When hexagonal Zr5In (P-62m) is calculated with r²SCAN, the Fermi-level DOS projected onto Zr 4d orbitals (per eV per Zr atom) is 0.75, the Fermi-level DOS projected onto In 5s orbitals (per eV per In atom) is 0.021 and the Fermi-level DOS projected onto In 5p orbitals (per eV per In atom) is 0.18.

We ran LAK on tetrataenite (NiFe) (biaxial ε_∥ = +0.5%, (110) plane) (remark: doubtful) and found that its avg. Fermi velocity v_F is 4.471 10⁵ m/s.

When tetragonal Ba4SiAs4 (P42/nmc) is calculated with r2SCAN + SOC, the spin-splitting energy ΔE (VB) is 0.00 meV, the linear spin-splitting coefficient for holes is 0.00 eV Å, the spin splitting Δ_CB is 0.00 meV and the spin-splitting strength α in the conduction band is 0.00 eV Å.

When monoclinic SrCaN (P21/m) is calculated with r2SCAN+rVV10, the D(E_F) is 0.27 per eV per atom.

When Ti2Mn2Co2AlGe (P-4m2) is calculated with r²SCAN (remark: doubtful), the volume per atom is 13.4 Å3/atom.

We ran HSE06 on triclinic C2H24Co2N22O8 (P-1) and found that its calculated band gap is 3.54 eV.

We ran vdW-DF3-opt1 on tetragonal Au4CuBi4 (I-42m) (at a pressure of 2 GPa) and found that its volume per atom is 23.3 Å3/atom.

When tetragonal Cu2BeSnTe4 (I-4) is calculated with Boltzmann equation in r2SCAN+rVV10, the wave-like tunneling fraction of the lattice thermal conductivity at 300 K from the Boltzmann transport equation with r2SCAN is 0.57 %, the ratio of κ_L in the most conductive direction to that in the least conductive at 300 K (Boltzmann transport, r²SCAN) is 1.17, the 300 K lattice thermal conductivity (LTC) in the lowest-κ direction from r2SCAN Boltzmann transport calculations is 8.39 W m⁻¹ K⁻¹, the r2SCAN Boltzmann-equation mean phonon linewidth relative to frequency at 300 K is 1.01 % and the orientation-averaged phonon thermal conductivity at 300 K from r²SCAN Boltzmann transport calculations is 9.36 W m⁻¹ K⁻¹.

When monoclinic Rb3Nd2TbS6 (C2/m) is calculated with r2SCAN+rVV10 shifted to the HSE06 gap (remark: 4f levels left out), the direct absorption edge (α = 1 μm⁻¹) is 3.64 eV, the calculated absorption edge offset above E_g is 0.50 eV, the direct absorption edge (α = 10 μm⁻¹) is 3.74 eV, the 589 nm absorption coefficient due to k-conserving transitions is 0.00 per μm and the η_max of an ideal 0.5 μm thick solar cell (direct transitions only) is 0.7 %.

When monoclinic KNaMgCl4 (P21/m) is calculated with r2SCAN+rVV10, the m_h* along b is 0.80 m_0.

When tetragonal Ta8Ga (I4/mmm) is calculated with PET-OMat-S (machine-learned potential), the G_H is 48.30 GPa, the E_VRH is 132.8 GPa, the elastic modulus C11 is 212.6 GPa, the elastic modulus C12 is 172.7 GPa, the elastic modulus C13 is 145.8 GPa and the elastic modulus C33 is 231.0 GPa.

When rhombohedral TlTbS2 (R-3m) is calculated with r2SCAN+rVV10 and r2SCAN, the centre of the most intense infrared absorption band is 177 cm⁻¹, the integrated molar absorption coefficient of the strongest IR band is 1287 km/mol, the summed IR intensity ΣI_IR is 1959 km/mol and the maximum polar-mode LO frequency ω_LO is 289 cm⁻¹.

We ran r²SCAN on rhombohedral Ca2Rh3In (R-3m) and found that its ε_2 at 3 eV excluding the intraband (Drude) term is 8.0 and its ε_2 at 5 eV excluding the intraband (Drude) term is 5.1.

When tetragonal VW2Mo (P4/mmm) is calculated with r²SCAN, the N(E_F) with SOC is 0.38 per eV per atom.

When tetragonal ZnInGaSe4 (I-4) is calculated with r2SCAN and r2SCAN+rVV10 (remark: signs depend on the cell's orientation), the linear EO (Pockels) coefficient r63 is -4.02 pm/V, the linear EO (Pockels) coefficient r41 is -3.26 pm/V, the linear EO (Pockels) coefficient r51 is 0.55 pm/V and the linear EO (Pockels) coefficient r13 is 0.41 pm/V.

When Sc2Zn16Sn (R3m) is calculated with r²SCAN, the K_0 is 93 GPa.

When hexagonal Ti4C2SbSe (P-6m2) is calculated with r²SCAN, the Fermi-level DOS projected onto Ti 3d orbitals (per eV per Ti atom) is 0.72, the Fermi-level DOS projected onto C 2p orbitals (per eV per C atom) is 0.052, the Fermi-level DOS projected onto Sb 5s orbitals (per eV per Sb atom) is 0.020, the Fermi-level DOS projected onto Sb 5p orbitals (per eV per Sb atom) is 0.46 and the Fermi-level DOS projected onto Se 4p orbitals (per eV per Se atom) is 0.045.

When tetragonal Ca2Cu3AgAs4 (P-4m2) is calculated with r²SCAN, the ε_2 at 3 eV excluding the intraband (Drude) term is 11 and the ε_2 at 5 eV excluding the intraband (Drude) term is 7.4.

We ran r²SCAN on tetragonal Rh5IrPt2 (I4/mmm) and found that its ΔE_f is -0.03 eV per atom.

We ran r²SCAN on monoclinic YAu2Ga3 (C2/m) and found that its modulus of elasticity in shear is 28.8 GPa, its modulus of elasticity is 78.4 GPa, its Poisson's ratio is 0.36, its crystal density is 10 g/cc, its B is 92.8 GPa and its Ranganathan–Ostoja-Starzewski anisotropy index is 0.98.

When orthorhombic CaBi2S4 (Pnma) is calculated with r2SCAN+rVV10, the hole effective mass along c is 0.40 m_0, the effective mass of holes in the a direction is 1.9 m_0 and the m_h* along b is 3.1 m_0.

When GdBiO4 (P21/c) is calculated with r²SCAN (remark: without LO-TO splitting), the top zone-centre optical mode is 659 cm⁻¹.

When trigonal SrCa2Te3 (P-3m1) is calculated with r2SCAN+rVV10, the ΔE(VB1–VB2) is 0.00 eV.

We ran r²SCAN on IrVO5 (C2/c) and found that its vibrational contribution to the free energy at 50 K is 76 meV per atom, its vibrational contribution to the free energy at 100 K is 74 meV per atom, its vibrational contribution to the free energy at 200 K is 66 meV per atom, its vibrational contribution to the free energy at 298 K is 51 meV per atom, its vibrational contribution to the free energy at 600 K is -30 meV per atom and its vibrational contribution to the free energy at 1000 K is -191 meV per atom.